Simulation summary

r2SCAN run on orthorhombic niobium platinum germanide (NbPtGe) (Pnma) finished: magnetic moment = 0.0 Bohr magnetons per atom
r2SCAN run on CuAl2-type iron digermanide finished: elastic stiffness C11 = 277 GPa, elastic stiffness C12 = 26.4 GPa, elastic stiffness C13 = 44.3 GPa, elastic stiffness C33 = 275 GPa, elastic stiffness C44 = 59.5 GPa, elastic stiffness C66 = 107 GPa; vs lab value: C11 244.4 GPa (single crystal, 293 K), C12 67 GPa (single crystal, 293 K), C33 249.4 GPa (single crystal, 293 K), C44 57 GPa (single crystal, 293 K), C66 88.7 GPa (single crystal, 293 K)